Simulation summary

Compound; Space group; Functional; Result
ordered Sn0.75Ge0.25O2; #3; rigid-ion Morse (force field); "unit cell volume 134.2 Å³; number of atoms in the cell 12"
SbAs; #160; PBEsol; "cell volume V (hexagonal axes) 149.1 Å³; number of atoms in the cell 6; volume per atom 24.84 Å³"
CeMoO3; #62; r2SCAN+U; "volume of the conventional unit cell (20 atoms) 265.6 Å³; volume per atom 13.28 Å³"
WPtS4; #10; r2SCAN+rVV10; "unit-cell volume 114.8 Å³; number of formula units Z 1"
CdI2-type RhTe2; -; r2SCAN+rVV10; "unit-cell volume 71.97 Å³; number of atoms in the cell 3; volume per atom 23.99 Å³"
ordered W0.5Mo0.5; #65; RPBE; "volume of the conventional unit cell 64.87 Å³; number of atoms in the cell 4"
Ti2SiGe; #47; PBE; "conventional cell volume 61.74 Å³; number of formula units Z 1; volume per atom 15.43 Å³"
Na2TcI6; #148; r2SCAN+rVV10; "volume of the conventional unit cell (hexagonal axes) 963.4 Å³; number of formula units Z 3; volume per atom 35.68 Å³"
Ti3MnPd4; #123; r2SCAN; cell volume V (8 atoms) 117.9 Å³
LiAgBa2Te2F2; #115; HSE06; "cell volume 199.9 Å³; number of formula units Z 1; volume per atom 24.98 Å³"
monoclinic CoGe; -; r2SCAN; "cell volume V (16 atoms) 207.4 Å³; volume per atom 12.96 Å³"
LaIr5; #191; PBE; "unit-cell volume 108.7 Å³; number of formula units Z 1; volume per atom 18.12 Å³"
LuRuSn; #129; BEEF-vdW; "conventional cell volume 134.8 Å³; number of atoms in the cell 6; volume per atom 22.46 Å³"
Ag2In2SeS3; C2; HSE12; "volume of the conventional unit cell 408.3 Å³; number of atoms in the cell 16"
AgSe; #216; MS2; "conventional cell volume (Z = 4) 202.5 Å³; volume per atom 25.31 Å³"
BaZnCd; C2/m; PBEsol; cell volume (Z = 4) 326.7 Å³
naquite (FeSi); -; r2SCAN; unit cell volume (Z = 4) 87.84 Å³
Mg3Ga6As8; #111; r2SCAN; "unit-cell volume 391.9 Å³; number of formula units Z 1; volume per atom 23.05 Å³"
NbAuAl; #107; MACE-MPA-0 (machine-learned potential); "unit cell volume 98.43 Å³; number of formula units Z 2"
ordered Sn0.375Ge0.375Si0.25; #42; PBEsol; "cell volume V 838.8 Å³; number of atoms in the cell 32; volume per atom 26.21 Å³"
chalcopyrite MgGeP2; -; HSEsol; unit-cell volume (Z = 4) 345.9 Å³
Sc3CuS3Te2; #189; PET-OMAD-S (machine-learned potential); unit-cell volume (Z = 1) 287.1 Å³
SrBaZr2O6; #123; SevenNet-0 (machine-learned potential); "conventional cell volume 150.9 Å³; number of atoms in the cell 10; volume per atom 15.09 Å³"
V3RuOs2Be2; #5; PBE; "unit cell volume (Z = 2) 198.6 Å³; volume per atom 12.41 Å³"
Pb2(SO4)F2; #15; r2SCAN; "unit cell volume 522.0 Å³; number of atoms in the cell 36"
GeSc2Te4; #166; r2SCAN+rVV10; "conventional cell volume (hexagonal axes) 654.6 Å³; number of formula units Z 3"
K3Bi2ScTe6; #12; r2SCAN+rVV10; unit cell volume (Z = 2) 838.8 Å³
K3Na3Bi7Te14; #148; r2SCAN+rVV10; cell volume V (hexagonal axes, Z = 6) 5688 Å³
ordered AlSb0.75As0.25; #215; PBE; unit cell volume (8 atoms) 227.8 Å³
AgBeAs; #194; r2SCAN+D4; unit cell volume (Z = 2) 99.25 Å³
CoNi3Pt4Se16; #1; rVV10; unit cell volume (24 atoms) 490.0 Å³
rhombohedral BaTiO3; #160; PBEsol+U; "unit cell volume (hexagonal axes) 190.1 Å³; number of formula units Z 3"